Simulation summary

HSE06 hybrid DFT run on CdZn₃Ni₃₆O₄₀ [P1̄, No. 2] finished: unit cell volume (80 atoms) = 740.0 Å³, volume per atom = 9.250 Å³